First-principles data

Compound	Space group	System	Theory	Remark	Result
Ni7InGe2	I4/mmm	-	r2SCAN	-	ε2^inter(0.5 eV) 102; ε2^inter(0.75 eV) 59; ε2^inter(1 eV) 49; ε2^inter(1.25 eV) 35; ε2^inter(1.5 eV) 26; ε2^inter(2 eV) 16
Ca2Au4Ga3Sn	P-4m2	neutral Ca monovacancy (V_Ca), supercell size: 30 atoms, reference: pure elements	PBEsol	doubtful: it relaxed to a cell whose proportions differ from the given one's by over 8%	energy of formation 3.18 eV
ordered Rb0.5K0.5Cl	R-3m	-	r²SCAN+rVV10	-	E(VB) − E(VB−1) 0.00 eV
K2OsI2Cl4	C2/m	-	r²SCAN+rVV10	-	heat of formation -1.20 eV/atom
Nb3Sb(PO4)6	R3	-	r2SCAN	-	elastic constant C11 97.3 GPa; elastic constant C12 39.0 GPa; elastic constant C13 37.6 GPa; elastic constant C33 66.6 GPa; elastic constant C44 43.3 GPa; elastic constant C14 -15.3 GPa
TiSn2	Fddd	-	isotropic Eliashberg theory in r²SCAN	-	isotropic Eliashberg Tc (r2SCAN) 2.8 K
Zr2ZnN	Cmcm	(0 0 1) surface, outermost layer Zr2ZnN, subsurface Zr2ZnN	r2SCAN	-	work function 3.44 eV
Ba3Pb2Si2	Immm	-	r2SCAN	-	density 6.021 g/cm^3; mean nearest-neighbour (NN) spacing 3.011 Å; unit-cell edge length a 4.658 Å; lattice constant b 5.192 Å; unit-cell edge length c 20.13 Å; mean bond length between the Pb site and its 2 nearest neighbours 2.807 Å
Li4Sr3Si2N6	C2/m	neutral native Li interstitial (Li_i), cell size N_atoms = 45	r²SCAN+rVV10	-	calculated maximum gap around the Fermi energy 2.409 eV; calculated gap between the highest occupied and lowest unoccupied levels 0.000 eV
Li4TeO5	I4/m	-	r2SCAN	-	shear elastic modulus 57 GPa; Young modulus 134 GPa
Ag3InGa2Se6	I-4	hole carriers	HSE06+SOC	-	absolute Seebeck coefficient S(T = 300 K) at doping level N = 1e+18 cm⁻³ 438 uV/K; absolute Seebeck coefficient S(T = 300 K) at doping level N = 1e+19 cm⁻³ 252 uV/K; absolute Seebeck coefficient S(T = 300 K) at doping level N = 1e+20 cm⁻³ 112 uV/K; absolute Seebeck coefficient S(T = 300 K) at doping level N = 1e+21 cm⁻³ 46 uV/K
Ti6CP2	C2/m	-	r2SCAN	-	unscreened plasma frequency 3.00 eV; square root of the mean-square Fermi velocity 2.65 ×10⁵ m/s; product of electrical resistivity ρ and carrier mean free path λ 15.3 ×10⁻¹⁶ Ω m²; smallest principal plasma frequency 2.11 eV; max. plasma freq. 4.04 eV; resistivity scaling figure of merit ρλ for the best axis 8.51 ×10⁻¹⁶ Ω m²